Computed values

[DFT-r2SCAN] interface between lutetium and zinc sulfide (110): interface energy = -2.60 J/m2
[DFT-r2SCAN] interface between Zr₅Si₃ and silicon(111), with B segregated at the interface: interface energy = 0.59 J/m2
[DFT-r2SCAN] Zr5Ge3 on GaN(0001): interface energy = 0.55 J/m2
[DFT-r2SCAN] Ca on O-terminated diamond(001): interface energy = -4.39 J/m2
[DFT-r2SCAN] interface between Zr₅Pb₃ and SiGe(001): interface energy = -0.26 J/m2
[DFT-r2SCAN] interface between diiridium phosphide and aluminum nitride (10-10): interface energy = 1.62 J/m2
[DFT-r2SCAN] Mg2Y on β-Ga2O3(001): interface energy = -4.89 J/m2
[DFT-r2SCAN] interface between YIr₂ and germanium(110): interface energy = 0.28 J/m2
[DFT-r2SCAN] ScP on 4H-SiC(000-1): interface energy = 2.03 J/m2
[DFT-r2SCAN] interface between gadolinium monosilicide and silicon(001), with W segregated at the interface: interface energy = 0.94 J/m2
[DFT-r2SCAN] interface between Ru₂Si and silicon(001), with Se segregated at the interface: interface energy = -0.17 J/m2
[DFT-r2SCAN] SrSi on Si(111), with segregated Cl: interface energy = -0.46 J/m2
[DFT-r2SCAN] PtSi on CdTe(110): interface energy = 0.81 J/m2
[DFT-r2SCAN] interface between PdSn and boron arsenide (001): interface energy = 0.80 J/m2
[DFT-r2SCAN] Er5Si3 on Si(111), with segregated In: interface energy = 0.49 J/m2
[DFT-r2SCAN] YRh2 on Ga2AsP(001): interface energy = -0.03 J/m2